Formula	Space group	Theory	Result
tetragonal Co3MnN4	I-42m	r2SCAN	unit-cell volume (16 atoms) 158.4 Å³
zinc-blende InP	F-43m	PBE+D3(BJ)	unit cell volume (Z = 4) 206.3 Å³
monoclinic Sr3Mg2As4	C2/m	r2SCAN	unit cell volume 478.5 Å³; number of formula units Z 2; volume per atom 26.58 Å³
cubic K2TeBrF6	Fm-3m	r2SCAN	volume of the conventional unit cell (40 atoms) 944.3 Å³